Calculated properties

Formula & Space group & System & Method & Remark & Result \\
\hline
GaSb & - & $\mathrm{Te_{Sb}}$–$\mathrm{Te_{Sb}}$ complex & DFT-HSE06 & shallow levels aren't counted & only stable charge 2 e \\
Sn$_{4}$MnTe$_{5}$ & I4 & - & r2SCAN+rVV10 & - & energy above hull 30 meV/atom; cohesive energy 3.30 eV/atom; density 6.38 g/cm³; formation energy with spin-orbit coupling -0.298 eV/atom \\
Al$_{3}$Zr$_{5}$Y & P6$_{3}$/mcm & - & DFT-r2SCAN & - & resistivity times mean free path along worst axis 20.9 ×10⁻¹⁶ Ω m² \\
hexagonal Mg(10-10) on zircon-type GdVO$_{4}$(110) & - & - & r2SCAN+rVV10 & - & shortest distance across 2.02 Å; interface dipole -0.99 eV \\
CuBiSrOSe$_{2}$ & P2$_{1}$/m & - & DFT-r2SCAN & - & elastic constant (C46) -1.1 GPa \\
As4O7 & P-1 & - & rVV10 & - & lowest optical phonon at the zone centre (negative if imaginary) 46.11 cm⁻¹ \\
AgAlTeSe & Pm & - & PBEsol+D3(BJ) & doubtful: it includes the strain energy of another functional's geometry & energy of mixing from AgAlTe2 and AgAlSe2 in the Pmn21 structure 14.92 meV/atom \\
orthorhombic NiGe(011) on γ′-Cu$_{3}$Al(100) & - & - & r2SCAN+rVV10 & - & work of separation 2.36 J/m²; shortest distance across 2.29 Å; contact potential -0.0841 eV \\